{"formula": "Al3BC3", "sg": "P63cm", "xc": "r²SCAN", "vibrational entropy at 50 K [J/(mol K)]": 1.4, "vibrational entropy at 100 K [J/(mol K)]": 10.5, "vibrational entropy at 200 K [J/(mol K)]": 42.7, "vibrational entropy at 298 K [J/(mol K)]": 78.4, "vibrational entropy at 600 K [J/(mol K)]": 168.7, "vibrational entropy at 1000 K [J/(mol K)]": 249.2}
{"formula": "Ca2Li4MgN6Si2", "sg": "C2/m", "xc": "r²SCAN", "isochoric molar heat capacity at 50 K [J/(mol K)]": 15, "isochoric molar heat capacity at 100 K [J/(mol K)]": 69, "isochoric molar heat capacity at 200 K [J/(mol K)]": 184, "isochoric molar heat capacity at 298 K [J/(mol K)]": 256, "isochoric molar heat capacity at 600 K [J/(mol K)]": 336, "isochoric molar heat capacity at 1000 K [J/(mol K)]": 360}
{"formula": "CSnTi2", "sg": "C2/m", "xc": "PBEsol+DMFT", "electronic specific-heat coefficient γ [mJ/(mol K²)]": 6.264}
{"formula": "W2RuPt", "sg": "Pmmm", "xc": "PBEsol+DMFT", "electronic specific-heat coefficient γ [mJ/(mol K²)]": 5.040}
{"formula": "alpha-Ti", "sg": "P63/mmc", "case": "-2.4% uniaxial strain along [1-100]", "measured": "unstrained Ti (P63/mmc): Sommerfeld coefficient 3.3 mJ/(mol K²) (low temperature)", "xc": "PBEsol+DMFT", "electronic specific-heat coefficient γ [mJ/(mol K²)]": 2.827}
{"formula": "Cu2TiZr3", "sg": "P4mm", "xc": "r²SCAN", "ΔE_hull [meV atom⁻¹]": 15, "energy of cohesion [eV per atom]": 5.03, "total DOS at the Fermi energy [per eV per atom]": 0.54, "bare electronic specific heat coefficient γ [mJ/(mol K²)]": 7.62, "theoretical density [g/cm^3]": 6.80}
{"formula": "B2Pd3", "sg": "Pmn21", "xc": "PET-MAD, harmonic, on a structure that the potential relaxed and DFT didn't", "ω_upper/ω_lower of the lowest phonon gap (MLIP, 1 if none)": 1.01, "ZPE (MLIP) [meV atom⁻¹]": 54.1, "vibrational entropy at 298 K from a machine-learning potential [J/(mol K)]": 135.5}
{"formula": "BaZn2Si2O7", "sg": "Cmcm", "xc": "r²SCAN", "vibrational entropy at 50 K [J/(mol K)]": 24, "vibrational entropy at 100 K [J/(mol K)]": 73, "vibrational entropy at 200 K [J/(mol K)]": 166, "vibrational entropy at 298 K [J/(mol K)]": 241, "vibrational entropy at 600 K [J/(mol K)]": 410, "vibrational entropy at 1000 K [J/(mol K)]": 552}